| crystal | space group | functional | result |
|---|---|---|---|
| Ba8NiAu3 | C222 | DFT-r2SCAN | mean Bader atomic volume of barium 48.5 Å^3; mean Bader atomic volume of nickel 39.6 Å^3; mean Bader atomic volume of gold 51.0 Å^3 |
| monoclinic F<sub>6</sub>PbRb<sub>3</sub> | P2<sub>1</sub>/c | DFT-r2SCAN | mean Bader atomic volume of rubidium 26.9 Å^3; mean Bader atomic volume of lead 17.3 Å^3; mean Bader atomic volume of fluorine 18.6 Å^3 |
| orthorhombic USI3 | Imma, #74 | r2SCAN+rVV10 | mean Bader atomic volume of uranium 20.0 Å^3; mean Bader atomic volume of sulfur 35.0 Å^3; mean Bader atomic volume of iodine 48.5 Å^3 |
| monoclinic Br<sub>4</sub>HfI<sub>2</sub>In<sub>2</sub> | C2/m | r2SCAN+rVV10 | mean Bader atomic volume of indium 31.6 Å^3; mean Bader atomic volume of hafnium 12.9 Å^3; mean Bader atomic volume of iodine 44.0 Å^3; mean Bader atomic volume of bromine 35.5 Å^3 |